First-principles data

LAK gives Ta5Ge3 (I4/mcm) a heat of formation of -0.38 eV/atom.
HSE06+D3 gives TiV2S7 (P-1) a heat of formation of -1.06 eV/atom.
r2SCAN predicts that Zr12TaIn3 (P4/mmm) has a heat of formation of -0.17 eV/atom.
r2SCAN+U+rVV10 gives GdV2O4 (Fddd) a heat of formation of -2.88 eV/atom.
r2SCANh gives RbAuI3 (C2/m) a heat of formation of -0.81 eV/atom.
r2SCAN+U+rVV10 gives ordered TiI0.5Br0.5Cl (Pmn2_1) a heat of formation of -1.54 eV/atom.
r2SCAN+rVV10 gives RhNb2O7 (Pnma) a heat of formation of -2.30 eV/atom.
HSE06+D3 gives tetragonal bismuth oxychloride a heat of formation of -1.35 eV/atom. In the lab, BiOCl (P4/nmm) shows a formation enthalpy of -367.2 kJ/mol.
HSE06 gives Sn3GeRuP4 (P1) a heat of formation of -0.21 eV/atom.
PBEsol gives Pb2Ge3 (R3m) a heat of formation of 0.25 eV/atom.
r2SCAN gives ordered Sn0.75Si0.25 (Pmma) a heat of formation of 0.11 eV/atom.
r2SCAN gives Mg2PtCu (Fm-3m) a heat of formation of -0.53 eV/atom.
PBEsol predicts that MgScIrGe (F-43m) has a heat of formation of -0.55 eV/atom.
r2SCAN predicts that Y3Ru8B6 (Fmmm) has a heat of formation of -0.53 eV/atom.
r2SCAN+rVV10 predicts that C4H6CuO6 (P21/c) has a heat of formation of -0.78 eV/atom.
r2SCAN predicts that AgCuAl2Se2Te2 (C2) has a heat of formation of -0.56 eV/atom.
r2SCAN gives ordered IrSn0.5Ge0.5 (Pmmn) a heat of formation of -0.31 eV/atom.
r2SCAN gives Ag3OF2 (C2/m) a heat of formation of -0.78 eV/atom.
r2SCAN+rVV10 gives Ba2PtSi2O7 (P-42_1m) a heat of formation of -2.69 eV/atom.
r2SCAN+rVV10 gives Pa2PbTe (Fm-3m) a heat of formation of -0.38 eV/atom.
AM05 predicts that Zn3Pb5Se4Te4 (Cm) has a heat of formation of -0.30 eV/atom.
r2SCAN+rVV10 predicts that Rb2CdI2Cl2 (I4/mmm) has a heat of formation of -1.65 eV/atom.
r2SCAN predicts that lead metaantimonate (P-31m) has a heat of formation of -1.55 eV/atom.
r2SCAN predicts that Sc5Co2In4 (Pbam) has a heat of formation of -0.49 eV/atom.